Simulation summary

## Ga4SnSb2Te (I-42m)
r²SCAN+rVV10 results
r2SCAN-BTE κ_l ∥ a at 300 K: 14.77 W/mK
r2SCAN lattice thermal conductivity κ_L in the b direction at 300 K from the phonon Boltzmann equation: 14.77 W/mK
lattice contribution to the c-axis thermal conductivity at 300 K from Boltzmann transport theory at the r2SCAN level: 13.46 W/mK
mean free path above which phonons carry half of the heat at 300 K (Boltzmann transport, r²SCAN): 190.9 nm
isotope-pure κ_ph at T = 300 K, averaged over directions (BTE, r2SCAN): 14.59 W/mK
r2SCAN+rVV10 four-phonon scattering fraction for heat-carrying modes at 300 K: 13.1 %

## LaScMg2 (Fm-3m, cubic)
DFT (r2SCAN) results
bulk modulus K: 41 GPa

## Cu2TiS3 (C2/m, monoclinic)
r²SCAN + spin-orbit coupling results
remark: The undoped crystal's own electrons and holes change the coefficient by 10 μV/K or more up to 10¹⁹ per cm³ at 600 K and up to 10²⁰ at 900 K, and the second set's often at heavier doping and lower temperature too. Those values hang on the gap, and on giving electrons and holes the same relaxation time. r2SCAN usually makes a gap too narrow
intrinsic thermopower at 300 K: 178 uV/K

## Y2Ni12P7 (P-6, hexagonal)
DFT (r2SCAN) results
ρλ along the worst axis: 57.6 ×10⁻¹⁶ Ω m²

## NiGe(001)/4H SiC(11-20)
r²SCAN+rVV10 results
d_min (film–substrate): 1.99 Å
interface dipole potential: -0.12 eV

## PdAuAg4(010) slab (C2/m, monoclinic), 6.1 Å thick layer
hybrid DFT (HSE06) results
remark: doubtful: it includes the strain energy of another functional's geometry
specific surface energy: 0.99 J m⁻²

## LaTh4As5 (C2/m, monoclinic)
DFT (r2SCAN) results
total magnetic moment per atom: 0.00 μB/atom

## NbPtAu (Cmcm, orthorhombic)
DFT (r2SCAN) results
ΔH_f: -0.47 eV per atom

## spinel Cu2GeO4 (I41/amd), (110) surface, ending in half a plane of Cu2O4 over Ge, Cu2O4, Ge, Cu2O4, Ge and Cu2O4
DFT (r2SCAN) results
γ_avg: 1.21 J m⁻²
energy of occupied surface states above the valence band maximum: 0.50 eV
depth of empty surface states below the conduction band minimum: 0.60 eV
directionally averaged mean tensile surface stress f: 1.9 N/m

## Ba2GeTe2S2 (P2_1/m, monoclinic)
r²SCAN+rVV10 results
rms displacement of Ba along the a axis at 298 K: 0.129 Å
r.m.s. amplitude of vibration of barium parallel to the b axis at 298 K: 0.120 Å
rms vibrational amplitude of barium in the c direction at 298 K: 0.107 Å
rms displacement of Ge along the a axis at 298 K: 0.106 Å
r.m.s. amplitude of vibration of germanium parallel to the b axis at 298 K: 0.106 Å
rms vibrational amplitude of germanium in the c direction at 298 K: 0.107 Å

## Sr2SiSe2S2 (P2_1/m, monoclinic), conduction-band electrons
HSE06 + spin-orbit coupling results
Seebeck coefficient α for a doping density of 1e+18/cm³ at 300 K: -471 uV/K
Seebeck coefficient α for a doping density of 1e+19/cm³ at 300 K: -276 uV/K
Seebeck coefficient α for a doping density of 1e+20/cm³ at 300 K: -111 uV/K
Seebeck coefficient α for a doping density of 1e+21/cm³ at 300 K: -38 uV/K

## HfRu5Al4 (P4/mmm, tetragonal)
DFT (r2SCAN) results
density of electronic states at ε_F: 0.70 per eV per atom

## CePd2Ga3 (P6/mmm, hexagonal)
DFT (r2SCAN) results
5d-projected local density of states at the Fermi level per eV per cerium atom: 0.55
4f-projected local density of states at the Fermi level per eV per cerium atom: 1.15
4d-projected local density of states at the Fermi level per eV per palladium atom: 0.19
4s-projected local density of states at the Fermi level per eV per gallium atom: 0.023
4p-projected local density of states at the Fermi level per eV per gallium atom: 0.30

## Rb2PrDyTe4 (P2/m, monoclinic)
r²SCAN+rVV10 shifted to the HSE06 gap results
n(0): 2.49
electronic dielectric constant: 6.18
refractive index at 589 nm: 2.82
Δn (long-wavelength limit): 0.169
birefringence value (Δn) at λ = 589 nm: 0.322
lowest photon energy with direct absorption coefficient α_dir ≥ 1 μm⁻¹: 2.61 eV

## GdGaGe2O7 (P2_1/c, monoclinic)
DFT (r2SCAN) results
bulk modulus K: 142 GPa

## TiTa2W3 (P4/mmm)
PET-MAD-S 1.6 (machine-learned potential) results
lowest optical-branch frequency at the BZ center (negative for an imaginary mode): 67.67 cm^-1

## In4Sn (C2/m, monoclinic), 119Sn Mössbauer resonance
DFT (r2SCAN) results
Sn Mössbauer isomer shift with respect to CaSnO3 or SnO2: 2.80 mm/s
electric quadrupole splitting at the tin nucleus: -0.64 mm/s
V_zz at the Sn nucleus: 7.63 ×10²¹ V/m²
asymmetry parameter of the electric field gradient at Sn: 0.19

## La3Pd5Ge (Imma)
DFT (r2SCAN) results
nearest-neighbour bond length d(Pd–Ge): 2.52 Å
nearest-neighbour bond length d(La–Pd): 3.00 Å

## HoRh2Ge2(101) slab (I4/mmm, tetragonal), top layer a half-occupied layer of Ho, then Rh
DFT (r2SCAN) results
specific surface energy: 1.68 J m⁻²

## okayamalite (Ca2SiB2O7), beryllium-for-boron substitution
r²SCAN with HSE06 band edges results
remark: further charges may be stable
no-phonon line energy for electron trapping by the defect in charge state 0: 6.20 eV
Franck-Condon shift d_FC for capture of an electron by a center of charge 0: 1.27 eV
mean phonon energy ħω for electron capture at q = 0: 73 meV
Huang–Rhys factor (lower bound) for electron capture in the 0 charge state: 17.3
classical CC-diagram barrier to nonradiative electron trapping by a defect of charge 0: 4.80 eV
PL band maximum ħω_max for radiative capture of a CBM electron in charge state 0: 4.93 eV

## MoP(10-10)/AlGaN2(010) [wurtzite (10-10)]
r²SCAN+rVV10 results
d_min (film–substrate): 1.80 Å
interface dipole potential: 1.82 eV

## La3CuAu (Cmcm)
DFT (r2SCAN) results
DOS at E_F with SOC: 0.84 per eV per atom

## Y2Ni2Au (P4/mbm, tetragonal)
DFT (r2SCAN) results
density of electronic states at ε_F: 0.73 per eV per atom

## Lu3AlO6(21-34) slab (R-3, rhombohedral), top layer LuO, then LuO2
DFT (r2SCAN) results
Δz of surface O (positive away from the slab center): -0.07 Å
Δz of surface Lu (positive away from the slab center): -0.28 Å

## KCuZrTe3 (Pnma, orthorhombic)
DFT (r2SCAN) results
shear modulus: 16 GPa
elastic modulus: 39 GPa

## Ta2Se5 (Pmmn), -3% biaxial strain in the (001) plane
HSE06+D3 results
remark: doubtful
hole effective mass (harmonic mean over directions): 0.575 m₀

## Bi2(SO4)3 (bismuth sulphate) (R-3c, rhombohedral)
DFT (r2SCAN) results
nearest-neighbour bond length d(S–O): 1.47 Å
nearest-neighbour bond length d(Bi–O): 2.30 Å

## LaMgPd5P2 (P4/mmm, tetragonal)
DFT (r2SCAN) results
minimum P–P interatomic distance: 2.30 Å
nearest-neighbour bond length d(Pd–P): 2.42 Å
nearest-neighbour bond length d(Mg–Pd): 2.80 Å
minimum Pd–Pd interatomic distance: 2.80 Å
nearest-neighbour bond length d(La–Pd): 3.16 Å

## TiSiO4 (titanium orthosilicate) (Cmmm, orthorhombic)
rigid-ion Morse (force field) results
Hill shear modulus: 128.7 GPa
E_Hill: 332.7 GPa
isotropic Poisson ratio (VRH): 0.293
longitudinal sound velocity v_l (polycrystalline): 10.31 km s⁻¹
transverse sound velocity v_t of the polycrystalline aggregate: 5.579 km s⁻¹
θ_D from elastic constants: 879.3 K

## MgGaF5 (C222_1, orthorhombic), tin-for-gallium substitution
r²SCAN with HSE06 band edges results
no-phonon line energy for hole trapping by the defect in charge state 0: 6.13 eV
lattice reorganization energy λ (h⁺ capture, initial q = 0): 2.15 eV
avg. phonon energy (h⁺ capture at q = 0): 60 meV
lower bound to the Huang-Rhys S factor for hole capture at a centre in charge state 0: 35.6
classical barrier for nonradiative hole capture in charge state 0: 1.85 eV
PL band maximum ħω_max for radiative capture of a VBM hole in charge state 0: 3.98 eV

## CaAgF3 (Pnma)
DFT (r2SCAN) results
shear modulus: 20.2 GPa
elastic modulus: 55.2 GPa
Poisson's ratio σ: 0.37
calculated density: 4.52 g/cm³
bulk modulus B: 68.4 GPa
universal anisotropy: 0.59

## Ba4Ga2O (P2_1/m, monoclinic)
r²SCAN+rVV10 results
normalized volume derivative of the magnetic moment, (V/M)(dM/dV): 0.71
bulk modulus B: 17.8 GPa